EAM (force field) gives Fe10CoPt (P-1) a volume of the conventional unit cell (Z = 1) of 138.4 Å³.
MACE-MPA-0 (machine-learned potential) gives tetragonal AlInPd₂ (P4/mmm) a unit cell volume of 64.74 Å³ and a number of formula units Z of 1.
PET-OMat-S (machine-learned potential) predicts that rhombohedral ZnSrSeTe (R3m) has a volume of the conventional unit cell (hexagonal axes, 12 atoms) of 337.4 Å³.
r2SCAN gives jeppeite (K2Ti6O13) (C2/m) a unit-cell volume of 532.1 Å³ and a number of atoms in the cell of 42.
PBEsol gives Cu4Zn2SiGeSe6Te2 (Pm) a unit cell volume (16 atoms) of 358.3 Å³.
r2SCAN predicts that BiMgO3 (P21/c) has a unit-cell volume (20 atoms) of 256.0 Å³.
PBEsol predicts that greenockite (cadmium(II) sulfide) has a conventional cell volume (4 atoms) of 99.27 Å³.
r2SCAN+rVV10 gives monoclinic C₆H₃N₃O₉ (P2₁) a volume of the conventional unit cell (Z = 2) of 426.7 Å³.
r2SCAN gives orthorhombic SnMn₃N (Cmcm) a volume of the unit cell of 292.4 Å³ and a number of atoms in the cell of 20.
r2SCAN gives triclinic Lu₅Gd₃O₁₂ (P1) a volume of the unit cell of 582.8 Å³, a number of formula units Z of 2 and a volume per atom of 14.57 Å³.
PBEsol gives tetragonal TaTi₈ (I4/mmm) a volume of the conventional unit cell (18 atoms) of 302.4 Å³ and a volume per atom of 16.80 Å³.
AM05 gives monoclinic AgW₃ (P2/m) a volume of the conventional unit cell (Z = 2) of 127.3 Å³.